First-principles data

S-for-As substitution at the Pt/GaAs interface, Pt(001) on GaAs(001), areal density 1.56 × 10¹⁴ cm⁻² by r²SCAN (remark: an idealized interface; this method failed its lab check on Si and Ge) -> Schottky barrier height for electrons 0.39 eV, valence-band Schottky barrier 0.57 eV
Mo (110) deposited on CaF₂ (110) by r2SCAN+rVV10 with HSE06 band edges -> electron barrier height 3.45 eV
V₆C₅ (0001)/CaB₂O₄ (101) stack by r2SCAN+rVV10 with HSE06 band edges (remark: this method failed a lab check: a barrier's change between two metals on one substrate) -> electron barrier height 3.12 eV, hole barrier height 4.10 eV
PtTe₂ (0001)/WS₂ (0001) stack by r2SCAN+rVV10 with HSE06 band edges (remark: this method failed a lab check: a barrier's change between two metals on one substrate) -> electron barrier height 0.652 eV, hole barrier height 0.852 eV
Zn (0001)/SrSb₂O₆ (11-20) stack by r2SCAN+rVV10 with HSE06 band edges (remark: this method failed a lab check: a barrier's change between two metals on one substrate) -> electron barrier height 0.845 eV, hole barrier height 4.01 eV
Pd (100) contact to 1L SnSe₂ by r2SCAN+rVV10 with HSE06 band edges (remark: the sheet didn't stay whole; this method failed a lab check: a barrier's change between two contacts, against spectra) -> electron barrier height 0.132 eV, hole barrier height 1.30 eV
Ag (111) contact to 1L MoSSe (Se side down) by r2SCAN+rVV10 with HSE06 band edges (remark: this method failed a lab check: a barrier's change between two contacts, against spectra) -> electron barrier height 0.604 eV, hole barrier height 1.344 eV
Mg (0001) deposited on diamond-structured C (111) by r2SCAN+rVV10 with HSE06 band edges -> electron barrier height 3.72 eV
P6/mmm YSi2(10-10) on F-43m BAs(110) by r2SCAN+rVV10 with HSE06 band edges (remark: this method failed a lab check: a barrier's change between two metals on one substrate) -> electron barrier height 1.12 eV, hole barrier height 0.634 eV
TiAl (110)/ZnSe (100) stack by r2SCAN+rVV10 with HSE06 band edges (remark: this method failed a lab check: a barrier's change between two metals on one substrate) -> electron barrier height 0.972 eV, hole barrier height 1.37 eV
Ti5Ge3 on InAlAs2(110) by r2SCAN with HSE06 band edges (remark: this method failed a lab check: a barrier's change between two contacts on one III–V crystal; this method failed a lab check: a barrier's change between two nitrides or other such compounds on Si or Ge) -> electron barrier height 0.31 eV, hole barrier height 1.05 eV
W₅Si₃ (101)/BaSiO₃ (001) stack by r2SCAN+rVV10 with HSE06 band edges (remark: this method failed a lab check: a barrier's change between two metals on one substrate) -> electron barrier height 1.58 eV, hole barrier height 4.88 eV